In$_5$GaP$_5$As (No. 156) by GFN1-xTB (tight binding) -> volume of the conventional unit cell (Z = 1) 311.4 Å³
Au-Cu compound Au$_5$Cu (No. 123) by r²SCAN -> conventional cell volume 99.24 Å³, number of formula units Z 1
LaCoGe$_2$Si (No. 107) by r²SCAN -> volume of the conventional unit cell 179.7 Å³, number of formula units Z 2
TaMoSi$_2$C$_4$ (No. 156) by PBEsol -> conventional cell volume 94.72 Å³, number of formula units Z 1
yttrium copper indium selenide (Y$_2$CuInSe$_4$) (No. 63) by r²SCAN+rVV10 -> conventional cell volume (Z = 4) 800.0 Å³
Mg-Ca compound Mg$_3$Ca (No. 194) by vdW-DF-cx -> cell volume 213.1 Å³, number of formula units Z 2, volume per atom 26.63 Å³
NaLiScMnSe$_4$ (No. 10) by HSE06 -> volume of the unit cell (8 atoms) 171.3 Å³
In$_2$GaAlP$_3$As (No. 8) by LDA -> cell volume V 370.8 Å³, number of atoms in the cell 16
barium tin titanium oxide (Ba$_3$SnTi$_2$O$_9$) (No. 123) by PBE -> conventional cell volume 203.6 Å³, number of atoms in the cell 15
LiAgMgSiS4 (Pc) by r²SCANh -> cell volume (Z = 2) 334.2 Å³
In$_4$GaSbAs$_4$ (No. 119) by PET-OMAD-S (machine-learned potential) -> volume of the unit cell 565.9 Å³, number of formula units Z 2
β-K$_3$AlF$_6$ by r²SCAN -> volume of the unit cell (Z = 10) 1502 Å³